Calculated properties

Ba2Sn3S8 (Pc) was studied in HSE06, where its unit cell volume equals 795.9 Å³ and its number of atoms in the cell equals 26.
chalcopyrite cadmium silicon diarsenide was studied in PET-OMat-S (machine-learned potential), where its cell volume (Z = 4) equals 397.1 Å³ and its volume per atom equals 24.82 Å³.
PbPtF6 (R-3m) was studied in SevenNet-0 (machine-learned potential), where its unit-cell volume (hexagonal axes, Z = 3) equals 342.3 Å³.
MnGaGe (P4/nmm) was studied in PET-OMat-S (machine-learned potential), where its volume of the unit cell (Z = 2) equals 90.91 Å³.
Within SevenNet-l3i5+D3(BJ) (machine-learned potential), Mg2ZnO3 (P-3m1) is found to have a unit cell volume (Z = 1) of 57.10 Å³.
Lu4Te3SeS3 (C2) was studied in vdW-DF-cx, where its cell volume V (Z = 2) equals 573.3 Å³.
Within PBE, HgZnBiBr (P3m1) is found to have a conventional cell volume of 141.8 Å³ and a number of formula units Z of 1.
Within PBEsol, Zn4PS2Cl (I4/mmm) is found to have a conventional cell volume of 263.4 Å³, a number of formula units Z of 2 and a volume per atom of 16.46 Å³.
AlB7N8 (Fmm2) was studied in MACE-MPA-0+D3(BJ) (machine-learned potential) (remark: doubtful: it relaxed to a cell whose proportions differ from the given one's by over 8%), where its volume of the unit cell (64 atoms) equals 683.7 Å³.
Lu2MgS4 (Pnma) was studied in r2SCAN, where its cell volume V equals 612.4 Å³ and its number of atoms in the cell equals 28.
IrCoSi2 (Pmc21) was studied in PBE, where its cell volume (Z = 2) equals 103.2 Å³ and its volume per atom equals 12.90 Å³.
Within r2SCAN, Mg2Au4ZnIn (R-3m) is found to have a conventional cell volume (hexagonal axes, 24 atoms) of 421.4 Å³.